First-principles data

Ge2MgO5 (#55) was studied in HSE06, where its total spin moment per formula unit equals 0.00 μB.
Within r2SCAN+U, In6O12Pu (#148) is found to have a total magnetization of 2.00 μB per formula unit.
Tm3MgRh4 (R-3m) was studied in r2SCAN (remark: 4f moments left out), where its total magnetization equals 0.00 μB per formula unit.
Within r2SCAN+rVV10, K3Cu8Te2S4 (C2/m) is found to have a net magnetic moment of 0.00 μB/formula unit.
F6GeNi (#148) was studied in r2SCAN+U, where its total magnetization equals 0.00 μB per formula unit.
Within PBE+D3, skutterudite CeFe4P12 is found to have a total spin moment of 0.00 μB/formula unit.
Within r2SCAN, Cu4Sc3Si4 (#71) is found to have a magnetic moment per formula unit of 0.00 μB.
ThIrGe (Amm2) was studied in r2SCAN, where its total spin moment equals 0.00 μB per formula unit.